{"formula": "BiIn₂GaS₆", "sg": "P2₁/m, No. 11", "case": "Si substituting for Ga (SiGa)", "xc": "r²SCAN+rVV10 with HSE06 band edges", "remark": "further charges may be stable", "transition level above valence band (+1/-1) [eV]": 2.56, "transition level below conduction band (+1/-1) [eV]": 0.16}
{"formula": "Rb₂Pd₃Se₄", "sg": "Fddd, No. 70", "case": "N substituting for Se (NSe)", "xc": "HSE06", "transition level above valence band (0/-1) [eV]": 1.10, "transition level below conduction band (0/-1) [eV]": 0.53}
{"formula": "AgScP₂Se₆", "sg": "P-31c, No. 163", "case": "missing P atom (VP)", "xc": "r²SCAN+rVV10 with HSE06 band edges", "transition level above valence band (+1/0) [eV]": 1.00, "transition level below conduction band (+1/0) [eV]": 1.39, "transition level above valence band (0/-1) [eV]": 1.18, "transition level below conduction band (0/-1) [eV]": 1.21}
{"formula": "Na₂PdO₂", "sg": "Immm, No. 71", "case": "missing O atom (VO)", "xc": "DD-RSH-CAM", "transition level above valence band (0/-1) [eV]": 3.30, "transition level below conduction band (0/-1) [eV]": 1.55}
{"formula": "MgZn₇Se₈", "sg": "F-43m, No. 216", "case": "F substituting for Se (FSe), on the 16e position, fractional coordinates 0.13, 0.13, 0.13", "xc": "r²SCAN with HSE06 band edges", "transition level above valence band (+1/-1) [eV]": 2.07, "transition level below conduction band (+1/-1) [eV]": 0.42}
{"formula": "La₄Zr₃O₁₂", "sg": "P1, No. 1", "case": "Ni substituting for Zr (NiZr), on the 1a site, fractional coordinates 0.84, 0.7, 0.46", "xc": "HSE06", "transition level above valence band (-2/-3) [eV]": 4.21, "transition level below conduction band (-2/-3) [eV]": 1.27, "transition level above valence band (-3/-4) [eV]": 5.21, "transition level below conduction band (-3/-4) [eV]": 0.26}
{"formula": "4H-SiC", "case": "Mg substituting for Si adjacent to Ge substituting for Si (MgSi–GeSi)", "xc": "r2SCAN", "transition level above valence band (+1/0) [eV]": 0.03, "transition level above valence band (0/-1) [eV]": 0.44, "transition level above valence band (-1/-2) [eV]": 0.93}
{"formula": "CaHfTi2O7", "sg": "P-1", "case": "Al on Ti's site, site 2i at 0.37 0.13 0.75", "xc": "r²SCAN with HSE06 band edges", "transition level above valence band (+1/0) [eV]": 0.33, "transition level below conduction band (+1/0) [eV]": 4.30, "transition level above valence band (0/-1) [eV]": 0.88, "transition level below conduction band (0/-1) [eV]": 3.75}
{"formula": "Mg₂(SeO₃)F₂", "sg": "Pnma, No. 62", "case": "missing O atom (VO), Wyckoff position 4c at (0.16, 0.25, 0.1)", "xc": "DD-RSH-CAM", "transition level above valence band (+2/+1) [eV]": 3.02, "transition level below conduction band (+2/+1) [eV]": 6.10, "transition level above valence band (+1/0) [eV]": 4.04, "transition level below conduction band (+1/0) [eV]": 5.09}
{"formula": "double perovskite La₂ZnPtO₆", "case": "N substituting for O (NO), on the 4e position, fractional coordinates 0.26, 0.7, 0.05", "xc": "DD-RSH-CAM", "transition level above valence band (+1/0) [eV]": 1.48, "transition level below conduction band (+1/0) [eV]": 2.79, "transition level above valence band (0/-1) [eV]": 2.28, "transition level below conduction band (0/-1) [eV]": 1.98}
{"formula": "CdI2-type HfSe₂", "case": "Sm substituting for Hf (SmHf)", "xc": "r²SCAN+rVV10 with HSE06 band edges", "remark": "4f levels left out", "transition level above valence band (0/-1) [eV]": 0.01, "transition level below conduction band (0/-1) [eV]": 1.14}
{"formula": "amorphous Nb₂₈.₅₇O₇₁.₄₃ (at.%)", "case": "Ag substituting for Nb (AgNb), ⟨…⟩ over sites", "xc": "HSE06", "remark": "this method failed its lab check; a learned potential made the glass", "transition level above valence band (0/-1) [eV]": 1.68, "transition level below conduction band (0/-1) [eV]": 2.63, "transition level above valence band (-1/-2) [eV]": 2.18, "transition level below conduction band (-1/-2) [eV]": 2.13, "transition level above valence band (-2/-3) [eV]": 1.95, "transition level below conduction band (-2/-3) [eV]": 2.36}
{"formula": "amorphous Zr₁₈.₁₈Al₁₈.₁₈O₆₃.₆₄ (at.%)", "case": "interstitial Li atom (Liᵢ), ⟨…⟩ over sites", "xc": "HSE06", "remark": "this method failed its lab check; a learned potential made the glass; the carrier often lies away from the defect", "transition level above valence band (+1/0) [eV]": 4.53, "transition level below conduction band (+1/0) [eV]": 0.74}
{"formula": "Tl₃BSe₃", "sg": "P2₁/m, No. 11", "case": "Tl-on-Se antisite defect (TlSe), on the 2e position, fractional coordinates 0.31, 0.25, 0.55", "xc": "r²SCAN+rVV10 with HSE06 band edges", "remark": "further charges may be stable", "transition level above valence band (+3/+1) [eV]": 0.46, "transition level below conduction band (+3/+1) [eV]": 0.77, "transition level above valence band (+1/0) [eV]": 1.14, "transition level below conduction band (+1/0) [eV]": 0.10}
{"formula": "La₃AgSiSe₇", "sg": "P6₃, No. 173", "case": "Mn substituting for La (MnLa)", "xc": "HSE06", "transition level above valence band (0/-1) [eV]": 0.23, "transition level below conduction band (0/-1) [eV]": 2.13}
{"formula": "tetragonal Ba₂MgSi₂O₇", "case": "P substituting for Si (PSi)", "xc": "r²SCAN with HSE06 band edges", "remark": "further charges may be stable", "transition level above valence band (+1/-1) [eV]": 5.23, "transition level below conduction band (+1/-1) [eV]": 1.04}